Computed values

formula & space group & functional & result \\
\hline
K$_{3}$Sc$_{2}$CrSe$_{6}$ & No. 12 & r2SCAN+rVV10 & hole mass (along a) 0.52 m_e; hole mass (along b) 0.54 m_e; hole mass (normal to the ab plane) 4.0 m_e \\
Y3SbO3 & C2/m & r²SCAN & hole mass (along b) 0.12 m_e; hole mass (at 14° from [101]) 2.3 m_e; hole mass (at 7° from [10−1]) 8.0 m_e \\
anhydrous guanine (C$_{5}$H$_{5}$N$_{5}$O) & - & r2SCAN+rVV10 & hole mass (at 3° from the normal to the ab plane) 1.8 m_e; hole mass (along b) 7.5 m_e; hole mass (at 3° from a) 11 m_e \\
scheelite-type KReO$_{4}$ & - & r²SCAN & hole mass (in the ab plane) 7.1 m_e; hole mass (along c) 10 m_e \\
C15H9Br2NO3 & P-1 & r2SCAN+rVV10 & hole mass (at 19° from c) 5.5 m_e; hole mass (at 20° from [11−1]) 9.5 m_e; hole mass (at 19° from [1−10]) 12 m_e \\
Cm$_{2}$Br$_{3}$ & No. 12 & r2SCAN+rVV10 & hole mass (along b) 2.7 m_e; hole mass (at 12° from a) 7.7 m_e; hole mass (at 12° from the normal to the ab plane) 16 m_e \\
BaRuF$_{6}$ & No. 2 & r²SCAN & hole mass (at 14° from the normal to the ab plane) 15 m_e; hole mass (at 4° from b) 28 m_e \\
TlPuTiCl6 & C2/c & r2SCAN+U+rVV10 & hole mass (at 10° from the normal to the bc plane) 16 m_e; hole mass (along b) 29 m_e; hole mass (at 10° from c) 36 m_e \\